First-principles data

Ag2MnAsSe4 [I-4] / r2SCAN+rVV10 / volume dependence of the magnetic moment, ∂ln m/∂ln V 0.44 / K 52.7 GPa